According to HSE06+SOC, n-type conduction in LiCa2SiN3 (space group P21/c) has a thermopower at 600 K for a doping level of 1e+18 cm⁻³ of -620 μV K⁻¹, a thermopower at 600 K for a doping level of 1e+19 cm⁻³ of -424 μV K⁻¹, a thermopower at 600 K for a doping level of 1e+20 cm⁻³ of -247 μV K⁻¹ and a thermopower at 600 K for a doping level of 1e+21 cm⁻³ of -102 μV K⁻¹.
At the HSE06+SOC level, mobile holes (h⁺) in potassium niobium oxide (space group Amm2) shows a thermopower at 600 K for a doping level of 1e+18 cm⁻³ of 785 μV K⁻¹, a thermopower at 600 K for a doping level of 1e+19 cm⁻³ of 587 μV K⁻¹, a thermopower at 600 K for a doping level of 1e+20 cm⁻³ of 389 μV K⁻¹ and a thermopower at 600 K for a doping level of 1e+21 cm⁻³ of 195 μV K⁻¹.
At the r²SCAN+SOC level, n-type conduction in AgBi2S3Cl (space group P21/m) (remark: The undoped crystal's own electrons and holes change the coefficient by 10 μV/K or more up to 10¹⁹ per cm³ at 900 K, and the second set's often at heavier doping and lower temperature too. Those values hang on the gap, and on giving electrons and holes the same relaxation time. r2SCAN usually makes a gap too narrow. HSE06 gives these bands a gap of 1.16 eV) shows a thermopower at 600 K for a doping level of 1e+18 cm⁻³ of -524 μV K⁻¹, a thermopower at 600 K for a doping level of 1e+19 cm⁻³ of -338 μV K⁻¹, a thermopower at 600 K for a doping level of 1e+20 cm⁻³ of -172 μV K⁻¹ and a thermopower at 600 K for a doping level of 1e+21 cm⁻³ of -57 μV K⁻¹.
According to r²SCAN+SOC, mobile holes (h⁺) in AuAlS2 (space group R-3m) has a thermopower at 600 K for a doping level of 1e+18 cm⁻³ of 748 μV K⁻¹, a thermopower at 600 K for a doping level of 1e+19 cm⁻³ of 550 μV K⁻¹, a thermopower at 600 K for a doping level of 1e+20 cm⁻³ of 354 μV K⁻¹ and a thermopower at 600 K for a doping level of 1e+21 cm⁻³ of 179 μV K⁻¹.
According to r²SCAN+SOC, mobile holes (h⁺) in BeGeSb2 (space group I-42d) (remark: The undoped crystal's own electrons and holes change the coefficient by 10 μV/K or more up to 10¹⁹ per cm³ at 300 K, up to 10¹⁹ at 600 K and up to 10²⁰ at 900 K, and the second set's often at heavier doping and lower temperature too. Those values hang on the gap, and on giving electrons and holes the same relaxation time. r2SCAN usually makes a gap too narrow. HSE06 gives these bands a gap of 0.36 eV) has a thermopower at 600 K for a doping level of 1e+18 cm⁻³ of 32 μV K⁻¹, a thermopower at 600 K for a doping level of 1e+19 cm⁻³ of 84 μV K⁻¹ and a thermopower at 600 K for a doping level of 1e+20 cm⁻³ of 120 μV K⁻¹.
According to r²SCAN+SOC, mobile holes (h⁺) in CuScHfS4 (space group Imma) (remark: The undoped crystal's own electrons and holes change the coefficient by 10 μV/K or more up to 10¹⁸ per cm³ at 300 K, up to 10¹⁹ at 600 K and up to 10²⁰ at 900 K, and the second set's often at heavier doping and lower temperature too. Those values, of which some even have their sign reversed, hang on the gap, and on giving electrons and holes the same relaxation time. r2SCAN usually makes a gap too narrow. HSE06 gives these bands a gap of 0.89 eV) has a thermopower at 600 K for a doping level of 1e+18 cm⁻³ of -24 μV K⁻¹, a thermopower at 600 K for a doping level of 1e+19 cm⁻³ of 210 μV K⁻¹, a thermopower at 600 K for a doping level of 1e+20 cm⁻³ of 247 μV K⁻¹ and a thermopower at 600 K for a doping level of 1e+21 cm⁻³ of 96 μV K⁻¹.
At the r²SCAN+SOC level, n-type conduction in sodium tetrafluoroaurate (space group I4/mcm) shows a thermopower at 600 K for a doping level of 1e+18 cm⁻³ of -814 μV K⁻¹, a thermopower at 600 K for a doping level of 1e+19 cm⁻³ of -615 μV K⁻¹, a thermopower at 600 K for a doping level of 1e+20 cm⁻³ of -417 μV K⁻¹ and a thermopower at 600 K for a doping level of 1e+21 cm⁻³ of -219 μV K⁻¹.
At the HSE06+SOC level, n-type conduction in BaCaGe (space group Pnma) shows a thermopower at 600 K for a doping level of 1e+18 cm⁻³ of -460 μV K⁻¹, a thermopower at 600 K for a doping level of 1e+19 cm⁻³ of -272 μV K⁻¹, a thermopower at 600 K for a doping level of 1e+20 cm⁻³ of -116 μV K⁻¹ and a thermopower at 600 K for a doping level of 1e+21 cm⁻³ of -54 μV K⁻¹.